Calculated properties

Compound, Symmetry, Method, Remark, Result
Li3SbS4, I-43m, r2SCAN, -, cell volume V (Z = 2) 319.8 Å³
Zn12Sn5Si7N24, P1, r²SCAN+rVV10, -, cell volume V 549.1 Å³; number of formula units Z 1
CsHSe, Pm, r²SCAN+rVV10, -, cell volume V (Z = 1) 85.28 Å³
half-Heusler DyAuPb, -, PBEsol, -, cell volume V 311.3 Å³; number of atoms in the cell 12
AlB3N4, Pmm2, GFN1-xTB (tight binding), doubtful: it relaxed to a cell whose proportions differ from the given one's by over 8%, cell volume V 92.15 Å³; number of formula units Z 1; volume per atom 11.52 Å³
Cs2MnF4 (cesium manganese fluoride), I4/mmm, r²SCAN+U, -, cell volume V (Z = 2) 276.5 Å³
Ag2Br3Cl, Pm, rev-vdW-DF2, -, cell volume V 161.5 Å³; number of atoms in the cell 6
KFe2F6 (potassium iron fluoride), Imma, r²SCAN+U, -, cell volume V 556.2 Å³; number of atoms in the cell 36; volume per atom 15.45 Å³
GeSi3O8, P2/m, PW91, -, cell volume V 101.3 Å³; number of atoms in the cell 12
K2AcAlSe4 (potassium actinium aluminum selenide), P2/m, MACE-MPA-0 (machine-learned potential), -, cell volume V (8 atoms) 241.1 Å³
C2H3AgN6O2, P21/c, r²SCAN+rVV10, -, cell volume V (Z = 4) 542.6 Å³
HgSiI2F6, P-1, r2SCAN, -, cell volume V (Z = 1) 183.6 Å³
GeWS3Se, P3m1, rev-vdW-DF2, -, cell volume V 118.0 Å³; number of atoms in the cell 6; volume per atom 19.67 Å³
Ca2MnAs2, Ibam, r2SCAN, -, cell volume V (Z = 4) 480.6 Å³; volume per atom 24.03 Å³
NaBa2CsCl6, R3, PET-MAD-S 1.6+D3(BJ) (machine-learned potential), -, cell volume V (hexagonal axes) 1074 Å³; number of formula units Z 3
Sc2TcO5, C2/m, HSE06, -, cell volume V 365.1 Å³; number of formula units Z 4
Y2ZrZn intermetallic, P4/mmm, r2SCAN, -, cell volume V (Z = 1) 101.1 Å³
Ta3Ni4B7 (tantalum nickel boride), Cmcm, PBE, -, cell volume V (Z = 4) 525.3 Å³
LiSbSeS, Pm, r2SCAN, -, cell volume V 188.7 Å³; number of formula units Z 2
CoCu2Au3In6 intermetallic, P2/m, PBE, -, cell volume V 253.3 Å³; number of atoms in the cell 12; volume per atom 21.11 Å³
CoU6O14 (cobalt uranium oxide), R3, r²SCAN+U, -, "cell volume V (hexagonal axes, Z = 3) 814.6 Å³"
FeI2 (iron iodide), C2/m, rVV10, -, cell volume V 188.1 Å³; number of formula units Z 2
RbHg2AlTe4 (rubidium mercury aluminum telluride), I222, r2SCAN, -, cell volume V (16 atoms) 610.0 Å³
LaPdGeN, P4/nmm, r2SCAN, -, cell volume V 140.5 Å³; number of formula units Z 2
KSr2PbCuO4, P-1, r2SCAN, -, cell volume V (18 atoms) 327.4 Å³
Ga5NP3As, Imm2, PET-OMAD-S (machine-learned potential), -, cell volume V 370.1 Å³; number of formula units Z 2
cubic BaTiO3, -, PBEsol, -, cell volume V 62.65 Å³; number of formula units Z 1
BaSr2Ca2O5 (barium strontium calcium oxide), C2/m, HSE06, -, cell volume V 331.5 Å³; number of formula units Z 2
HfSeS, P3m1, r²SCAN+D4, -, cell volume V (3 atoms) 72.72 Å³
Cd6SeS3Te2, C2, PET-OMAD-S+D3(BJ) (machine-learned potential), -, cell volume V (24 atoms) 655.7 Å³; volume per atom 27.32 Å³
WPt2S4Te2, C2/m, r2SCAN, -, cell volume V (Z = 2) 412.4 Å³
MgRu2Ge2 (magnesium ruthenium germanide), I4/mmm, LDA, -, cell volume V 163.9 Å³; number of atoms in the cell 10